Simulation summary

When Ca2YMgO (calcium yttrium magnesium oxide) (P4/mmm, no. 123) is calculated with r²SCAN, the energy above the hull (EAH) is 89 meV per atom, the cohesion energy is 3.81 eV/atom, the total density of states (TDOS) at EF is 0.39 per eV per atom, the Sommerfeld constant without mass enhancement is 4.60 mJ/(mol K²) and the density is 2.88 g/cm3.

When Y2Co2O5 (yttrium cobalt oxide) (P4_2/m, no. 84) is calculated with PBEsol+DMFT, the electronic specific heat coefficient is 70.047 mJ/(mol K²).